MgY2Te4 (R-3m) was studied in r²SCAN+D3(BJ), where its B0 equals 30 GPa.

Within r2SCAN, YMg6Zr (P4/mmm) is found to have a B0 of 48 GPa.

Within r2SCAN, Y2Ti2O5S2 (I4/mmm) is found to have a B0 of 142 GPa.

Within r2SCAN, Li2MgTl (Fm-3m) is found to have a B0 of 30 GPa.

Within r²SCAN+rVV10, Zn2P2S6 (C2/m) is found to have a B0 of 36 GPa.

AgZn2F5 (Cmcm) was studied in r2SCAN, where its B0 equals 75 GPa.

ZnNiCoF6 (P-31c) was studied in r²SCAN+U, where its B0 equals 114 GPa.

Within r2SCAN, EuV2O6 (C2/m) is found to have a B0 of 34 GPa.